Simulation summary

We ran r2SCAN+U+rVV10 on vacancy-ordered double perovskite CrCs2I6 and found that its number of 5p electrons per cesium atom in filled states is 6.0, its centre of gravity of the occupied Cs 5p states with respect to the Fermi energy is -7.27 eV, its number of 3d electrons per chromium atom in filled states is 4.7, its centre of gravity of the occupied Cr 3d states with respect to the Fermi energy is -2.05 eV, its number of 5p electrons per iodine atom in filled states is 5.4 and its centre of gravity of the occupied I 5p states with respect to the Fermi energy is -1.40 eV. We ran DFT (r2SCAN) on Mg5Cu (space group C2/m) and found that its volume is 20 Å³ per atom.